DFT results

## Ca2Zn4AlSn3 in C222
PET-OMat-S (machine-learned potential) results
conventional cell volume (20 atoms): 455.7 Å³

## Y₃Cu₃SiGe₂ in P6̄2m
r2SCAN+D3(BJ) results
conventional cell volume: 162.1 Å³
number of atoms in the cell: 9
volume per atom: 18.02 Å³

## Ag8SiS6 in Pna21
revTPSS results
remark: it relaxed far from the starting structure
conventional cell volume: 1142 Å³
number of atoms in the cell: 60

## cesium mercury telluride Cs₂Hg₃Te₄ in P4₂/mcm
r2SCAN meta-GGA results
conventional cell volume: 703.6 Å³
number of formula units Z: 2